| Formula | Space group | Theory | Result |
|---|---|---|---|
| Ba(BF4)F | Pmn21 | DFT (r2SCAN) | unit cell volume 190.1 Å³; number of formula units Z 2 |
| RbPdNp2S4 | Cmcm | DFT (r2SCAN) | unit cell volume 790.4 Å³; number of formula units Z 4 |
| potassium aurate(III) | C2/m | r²SCAN+rVV10 | unit cell volume (Z = 2) 129.3 Å³ |
| CrTiNb2O8 | Imm2 | r²SCAN+rVV10 | unit cell volume (Z = 2) 262.8 Å³ |
| IrLiSnZr | F-43m | BLYP | unit cell volume 285.9 Å³; number of atoms in the cell 16 |
| Hg6S2SeTe3 | P1 | Stillinger-Weber (force field) | unit cell volume 355.5 Å³; number of formula units Z 1 |
| AlAsInP | R3m | SG4 | unit cell volume (hexagonal axes) 287.4 Å³; number of formula units Z 3 |
| CaIn2As2 | P63/mmc | DFT (r2SCAN) | unit cell volume 269.0 Å³; number of atoms in the cell 10; volume per atom 26.90 Å³ |
| Bi2SSeCl2 | Cm | MACE-MPA-0+D3(BJ) (machine-learned potential) | unit cell volume 349.4 Å³; number of formula units Z 2; volume per atom 29.12 Å³ |
| Ag4ScTi | P4/mmm | hybrid DFT (HSE06) | unit cell volume (Z = 1) 107.9 Å³ |
| CeN4Y3 | Pm-3m | DFT (r2SCAN) | unit cell volume (Z = 1) 120.6 Å³ |
| S7SeV2W2 | Pm | rev-vdW-DF2 | unit cell volume 216.8 Å³; number of formula units Z 1; volume per atom 18.06 Å³ |
| HgWO4 | I41/a | hybrid DFT (HSE06) | unit cell volume 318.0 Å³; number of formula units Z 4 |
| Al3NbPtRu4Ti | Amm2 | DFT-PBE | unit cell volume 292.7 Å³; number of atoms in the cell 20; volume per atom 14.63 Å³ |
| SbGa2P2As | Imm2 | PET-OMAD-S (machine-learned potential) | unit cell volume 266.7 Å³; number of formula units Z 2 |
| delta-YH2 | Fm-3m | PET-MAD-S 1.6 (machine-learned potential) | unit cell volume (12 atoms) 141.8 Å³ |